Formula	Symmetry	Functional	Result
PdCr2Te6 (palladium chromium telluride)	P-31m	r2SCAN+rVV10	energy above hull 26 meV/atom; cohesive energy 3.34 eV/atom; states at Fermi level 0.44 per eV per atom; unenhanced Sommerfeld coefficient 9.36 mJ/(mol K²); density 7.00 g/cm³; formation energy with spin-orbit coupling -0.347 eV/atom
ScFe22B6 (scandium iron boride)	Fm-3m	DFT-r2SCAN	energy above hull 65 meV/atom; cohesive energy 5.09 eV/atom; states at Fermi level 0.46 per eV per atom; unenhanced Sommerfeld coefficient 31.3 mJ/(mol K²); density 7.20 g/cm³